According to DFT (r2SCAN), Rb2MoO4 (space group C2/m) has a frequency of the highest optical mode at q = 0 neglecting LO–TO splitting of 906 cm-1, a phonon frequency ω of the strongest Raman-active mode with 120 < ω < 400 cm⁻¹ of 316 cm-1, a dS/dΩ of the strongest Raman line within 120–400 cm⁻¹ of 57.2 10⁻⁹ per cm and steradian, an area of the dominant Raman band in the 120–400 cm⁻¹ window normalised to the whole-spectrum area of 20 % and a total Raman dS/dΩ (non-LO modes, 120–400 cm⁻¹) of 130.1 10⁻⁹ per cm and steradian.
According to DFT (r2SCAN), Hf4N3 (space group R-3m) has a frequency of the highest optical mode at q = 0 neglecting LO–TO splitting of 535 cm-1.